Within PBEsol+SOC, Cd3HgMn2Te6 (P3m1) (remark: not the ground state) is found to have a net moment per formula unit of 10.00 μB.
Within LDA, Ti2CrRu (Fm-3m) is found to have a net moment per formula unit of 0.00 μB.
Within GAM, K4FeOsRu2O12 (R3m) (remark: doubtful; another spin order may be lower) is found to have a net moment per formula unit of 6.28 μB.
Within r2SCAN+rVV10, Cu2MgSnS4 (Pm) is found to have a net moment per formula unit of 0.00 μB.
Ca2Mg3Zn (P63/mmc) was studied in r²SCAN, where its net moment per formula unit equals 0.00 μB.
Within PBE, CoPd (P-6m2) is found to have a net moment per formula unit of 2.20 μB.
Cr2AuPb2 (I41/amd) was studied in PBE, where its net moment per formula unit equals 0.00 μB.
Within r²SCAN, Lu2Zr3O9 (P1) is found to have a net moment per formula unit of 0.00 μB.